At the r2SCAN meta-GGA level, O₂Si (P2/c) shows an electron density of states mass of 0.64 m_e, an effective density of conduction states at 300 K of 1.3e+19 per cm³, a distance to the next conduction band of 0.35 eV, a hole mass of 9.8 m_e, a hole density of states mass of 6.2 m_e and an effective density of valence states at 300 K of 3.9e+20 per cm³.
According to r2SCAN+rVV10, K2NaAgSe2 (Ibam) has an electron density of states mass of 0.24 m_e, an effective density of conduction states at 300 K of 2.9e+18 per cm³, a distance to the next conduction band of 1.69 eV, a hole mass of 1.5 m_e, a hole density of states mass of 2.9 m_e and an effective density of valence states at 300 K of 1.2e+20 per cm³.